DFT results

PBEsol gives the Ta-Nb-In-Sn compound Ta$_2$Nb$_4$InSn in No. 47 a volume of 18.2 Å³ per atom.
HSE06 gives SrScAgTe$_3$ (strontium scandium silver telluride) in No. 63 a transverse speed of sound in a polycrystal of 1.696 km/s and an elastic Debye temperature of 183.5 K.
HSE06 with spin–orbit coupling predicts that ZnCu$_2$GeTe$_4$ in No. 82 has a undoped conductivity over relaxation time (a, 300 K) of 0.0011 ×10¹⁸ per Ω m s, a undoped conductivity over relaxation time (a, 600 K) of 0.11 ×10¹⁸ per Ω m s, a undoped conductivity over relaxation time (a, 900 K) of 0.70 ×10¹⁸ per Ω m s, a undoped conductivity over relaxation time (c, 300 K) of 0.00096 ×10¹⁸ per Ω m s, a undoped conductivity over relaxation time (c, 600 K) of 0.099 ×10¹⁸ per Ω m s and a undoped conductivity over relaxation time (c, 900 K) of 0.58 ×10¹⁸ per Ω m s.
r2SCAN gives MgZn$_4$O$_5$ (magnesium zinc oxide) in No. 156 (at 300 K) a lattice thermal conductivity within one 100 nm grain (a) of 20 W/(m K), a lattice thermal conductivity within one 100 nm grain (b) of 20 W/(m K) and a lattice thermal conductivity within one 100 nm grain (c) of 7.8 W/(m K).
HSE06 predicts that Ca2Zr3O8 in C2/m has a formation energy of -3.43 eV per atom.
r2SCAN predicts that AgMnTeO6 in P-31c has a density of 6.08 g/cm³.
r2SCAN predicts that the Mg-Pd-Au compound Mg$_3$Pd$_{12}$Au in No. 123 has a formation energy of -0.37 eV per atom.
r2SCAN gives the Mn-Co-Pt compound Mn$_2$CoPt$_5$ in No. 55 a nearest neighbours (Co–Pt) of 2.65 Å and a nearest neighbours (Mn–Pt) of 2.68 Å.